Formula & Space group & System & Functional & Result \\
\hline
Ga2As2H2ICl & P3m1 & - & r2SCAN with independent particles and HSE06's gap & spread in the absorption edge across light polarizations 2.21 eV; independent-particle electronic dielectric constant 5.86; maximum theoretical power conversion efficiency (PCE) of a solar absorber layer 500 nm thick 24.8 %; absorption coefficient at 589 nm 1.35 per μm \\
Ga$_{2}$TeS$_{2}$ & I4$_{1}$md, No. 109 & gap: G0W0, wavelength: 589, thickness: 500 & r2SCAN with independent particles and G0W0's gap & spread in the absorption edge across light polarizations 0.05 eV; absorption coefficient at 589 nm 0.00 per μm; maximum theoretical power conversion efficiency (PCE) of a solar absorber layer 500 nm thick 0.4 %; independent-particle electronic dielectric constant 5.62; Abbe coefficient 16.3 \\
Cu2ZnGeSe2S2 & Pmn21 & gap: HSE06, wavelength: 589, thickness: 500 & r2SCAN with independent particles and HSE06's gap & spread in the absorption edge across light polarizations 0.23 eV; absorption coefficient at 589 nm 4.65 per μm; maximum theoretical power conversion efficiency (PCE) of a solar absorber layer 500 nm thick 27.3 %; independent-particle electronic dielectric constant 7.42 \\
Mo$_{2}$Ba$_{3}$O$_{8}$ & C2, No. 5 & - & r2SCAN+U with independent particles and r2SCAN+U's gap & spread in the absorption edge across light polarizations 0.07 eV; independent-particle electronic dielectric constant 4.33; absorption coefficient at 589 nm 0.27 per μm; maximum theoretical power conversion efficiency (PCE) of a solar absorber layer 30 nm thick 2.25 % \\
BeMg$_{2}$P$_{2}$ & P3m1, No. 156 & - & r2SCAN with independent particles and G0W0's gap & spread in the absorption edge across light polarizations 0.04 eV; independent-particle electronic dielectric constant 7.67; maximum theoretical power conversion efficiency (PCE) of a solar absorber layer 500 nm thick 1.8 %; absorption coefficient at 589 nm 0.00 per μm \\
copper metavanadate & P$\bar{1}$, No. 2 & gap: HSE06, wavelength: 589, thickness: 500 & r2SCAN+U with independent particles and HSE06's gap & spread in the absorption edge across light polarizations 0.13 eV; absorption coefficient at 589 nm 0.00 per μm; maximum theoretical power conversion efficiency (PCE) of a solar absorber layer 500 nm thick 0.4 %; independent-particle electronic dielectric constant 4.85; Abbe coefficient 17.9 \\